Crystal	Space group	Method	Result
WFe<sub>5</sub>	F-43m	r2SCAN meta-GGA	interband contribution to ε<sub>2</sub> at 0.5 eV 85; interband contribution to ε<sub>2</sub> at 0.75 eV 54; interband contribution to ε<sub>2</sub> at 1 eV 47; interband contribution to ε<sub>2</sub> at 1.25 eV 28; interband contribution to ε<sub>2</sub> at 1.5 eV 33; interband contribution to ε<sub>2</sub> at 2 eV 31
V<sub>4</sub>AuGaN<sub>2</sub>	P-6m2	r2SCAN meta-GGA	interband contribution to ε<sub>2</sub> at 0.5 eV 71; interband contribution to ε<sub>2</sub> at 0.75 eV 59; interband contribution to ε<sub>2</sub> at 1 eV 42; interband contribution to ε<sub>2</sub> at 1.25 eV 34; interband contribution to ε<sub>2</sub> at 1.5 eV 31; interband contribution to ε<sub>2</sub> at 2 eV 27
Pd<sub>4</sub>AgZn<sub>5</sub>	P4/mmm	r2SCAN meta-GGA	interband contribution to ε<sub>2</sub> at 3 eV 7.6; interband contribution to ε<sub>2</sub> at 5 eV 6.2
SrPd<sub>6</sub>Si<sub>4</sub>	P-6m2	r2SCAN meta-GGA	interband contribution to ε<sub>2</sub> at 3 eV 12; interband contribution to ε<sub>2</sub> at 5 eV 6.7
LaCu<sub>2</sub>Au<sub>4</sub>	I4/mmm	r2SCAN meta-GGA	interband contribution to ε<sub>2</sub> at 3 eV 9.3; interband contribution to ε<sub>2</sub> at 5 eV 7.2
Sc<sub>6</sub>RhAu<sub>5</sub>	Cmmm	r2SCAN meta-GGA	interband contribution to ε<sub>2</sub> at 3 eV 7.8; interband contribution to ε<sub>2</sub> at 5 eV 8.4
NbCr3Ga2C2	P3m1	r2SCAN meta-GGA	interband contribution to ε<sub>2</sub> at 3 eV 16; interband contribution to ε<sub>2</sub> at 5 eV 13
Mg<sub>5</sub>Ag<sub>3</sub>	I4/mmm	r2SCAN meta-GGA	interband contribution to ε<sub>2</sub> at 3 eV 6.1; interband contribution to ε<sub>2</sub> at 5 eV 1.4
TiNb<sub>2</sub>Rh<sub>9</sub>	P4/mmm	r2SCAN meta-GGA	interband contribution to ε<sub>2</sub> at 3 eV 39; interband contribution to ε<sub>2</sub> at 5 eV 8.3
Nb<sub>2</sub>CoRh	P4/mmm	r2SCAN meta-GGA	interband contribution to ε<sub>2</sub> at 3 eV 22; interband contribution to ε<sub>2</sub> at 5 eV 14
La2Pd6Au	P-3m1	r2SCAN meta-GGA	interband contribution to ε<sub>2</sub> at 3 eV 15; interband contribution to ε<sub>2</sub> at 5 eV 7.9
SrCuGa3	Cmcm	r2SCAN meta-GGA	interband contribution to ε<sub>2</sub> at 3 eV 12; interband contribution to ε<sub>2</sub> at 5 eV 5.5
cubic CdMn<sub>7</sub>O<sub>12</sub>	-	r2SCAN+U	interband contribution to ε<sub>2</sub> at 3 eV 2.0; interband contribution to ε<sub>2</sub> at 5 eV 8.3
Ba<sub>4</sub>Rh<sub>3</sub>C<sub>5</sub>	C2/m	r2SCAN meta-GGA	interband contribution to ε<sub>2</sub> at 0.5 eV 26; interband contribution to ε<sub>2</sub> at 0.75 eV 18; interband contribution to ε<sub>2</sub> at 1 eV 8.4; interband contribution to ε<sub>2</sub> at 1.25 eV 8.4; interband contribution to ε<sub>2</sub> at 1.5 eV 7.3; interband contribution to ε<sub>2</sub> at 2 eV 7.9
SrCu3Pd4O12	Im-3	r2SCAN+U	interband contribution to ε<sub>2</sub> at 0.5 eV 1.1; interband contribution to ε<sub>2</sub> at 0.75 eV 4.6; interband contribution to ε<sub>2</sub> at 1 eV 8.1; interband contribution to ε<sub>2</sub> at 1.25 eV 14; interband contribution to ε<sub>2</sub> at 1.5 eV 12; interband contribution to ε<sub>2</sub> at 2 eV 12
La<sub>3</sub>NiIn<sub>11</sub>	P4/mmm	r2SCAN meta-GGA	interband contribution to ε<sub>2</sub> at 0.5 eV 88; interband contribution to ε<sub>2</sub> at 0.75 eV 49; interband contribution to ε<sub>2</sub> at 1 eV 42; interband contribution to ε<sub>2</sub> at 1.25 eV 40; interband contribution to ε<sub>2</sub> at 1.5 eV 34; interband contribution to ε<sub>2</sub> at 2 eV 25